Computed values

r²SCAN run on tetragonal CoPtHf4 (P4/mmm) finished: cell volume = 111.6 Å³, number of atoms in the cell = 6
r²SCAN run on trigonal ZrHfCaN3 (P3m1) finished: cell volume (Z = 3) = 227.9 Å³, volume per atom = 12.66 Å³
r²SCAN run on monoclinic tetraphosphorus nonaoxide (Pm) finished: cell volume = 319.0 Å³, number of formula units Z = 2
r²SCAN+U run on tetragonal PaThCo2O8 (I-4m2) finished: cell volume = 334.1 Å³, number of atoms in the cell = 24, volume per atom = 13.92 Å³
vdW-DF-cx run on monoclinic Sb2OSe2 (P21/m) finished: cell volume = 225.3 Å³, number of atoms in the cell = 10, volume per atom = 22.53 Å³
r²SCAN+rVV10 run on orthorhombic ordered GeTe0.25Se0.75 (Pmn21) finished: cell volume = 387.5 Å³, number of atoms in the cell = 16, volume per atom = 24.22 Å³
r²SCAN run on tetragonal BiGa2Co4Nb4Sb (I-4) finished: cell volume = 399.4 Å³, number of atoms in the cell = 24
r²SCAN run on orthorhombic CuLuSrS3 (Cmcm) finished: cell volume = 506.2 Å³, number of formula units Z = 4
TM run on monoclinic YAcRb2TeS3 (Pm) finished: cell volume (Z = 1) = 255.5 Å³
r²SCAN run on cubic Sn4Ni3Th3 (I-43d) finished: cell volume (40 atoms) = 900.8 Å³
r²SCAN run on monoclinic strontium indium oxide (P21/m) finished: cell volume = 207.6 Å³, number of formula units Z = 2
BEEF-vdW run on monoclinic strontium magnesium tetrafluoride (P21) finished: cell volume = 1027 Å³, number of atoms in the cell = 72
r²SCAN run on ScGeSe3 (R-3) finished: cell volume (hexagonal axes) = 780.0 Å³, number of formula units Z = 6
rev-vdW-DF2 run on orthorhombic MoTa (Cmmm) finished: cell volume = 66.84 Å³, number of atoms in the cell = 4
r²SCAN run on monoclinic Y4SiSe2S (P2/m) finished: cell volume (8 atoms) = 189.4 Å³
r²SCAN+rVV10 run on trigonal CuMgLuAs2 (P3m1) finished: cell volume = 98.25 Å³, number of atoms in the cell = 5
GGA-PBEsol run on tetragonal MgAuCaSi2 (I-4m2) finished: cell volume (Z = 2) = 189.3 Å³
GGA-PBE run on cubic thallium tantalum selenide (I-43m) finished: cell volume = 522.0 Å³, number of formula units Z = 2
GGA-PBEsol run on orthorhombic Cd3S2Se (Immm) finished: cell volume = 246.3 Å³, number of formula units Z = 2
r²SCAN+rVV10 run on orthorhombic palladium disulfide finished: cell volume = 228.6 Å³, number of atoms in the cell = 12, volume per atom = 19.05 Å³
r²SCAN run on tetragonal AlNi6V (P4/mmm) finished: cell volume (8 atoms) = 86.96 Å³
r²SCAN run on trigonal aluminum orthoarsenate (P3121) finished: cell volume = 247.1 Å³, number of atoms in the cell = 18
r²SCAN run on tetragonal Ga2CuPdBa (P4/nmm) finished: cell volume = 212.1 Å³, number of atoms in the cell = 10
PBEsol+U run on tetragonal strontium titanium trioxide (P4mm) (remark: doubtful) finished: cell volume = 59.40 Å³, number of formula units Z = 1
r²SCAN+rVV10 run on tetragonal Hg2CuBS4 (I-42m) finished: cell volume (Z = 2) = 306.9 Å³
r²SCAN+rVV10 run on rhombohedral PtTe (R-3m) finished: cell volume (hexagonal axes, 12 atoms) = 275.0 Å³
CHGNet 0.3.0 (machine-learned potential) run on tetragonal barium metatitanate (I4/m) finished: cell volume = 636.3 Å³, number of atoms in the cell = 40
r²SCAN run on ScTiO (Imma) finished: cell volume = 167.4 Å³, number of formula units Z = 4
MACE-MPA-0 (machine-learned potential) run on rhombohedral OsPtLi2O6 (R-3) finished: cell volume (hexagonal axes, Z = 3) = 308.4 Å³
r²SCAN run on monoclinic Zr3HfCsAs2Te4 (Pm) finished: cell volume (Z = 1) = 343.3 Å³
r²SCAN run on TiRu2RhAl2 (Cmmm) finished: cell volume = 163.7 Å³, number of formula units Z = 2
r²SCAN+rVV10 run on PdGaO2 (R-3m) finished: cell volume (hexagonal axes) = 133.9 Å³, number of formula units Z = 3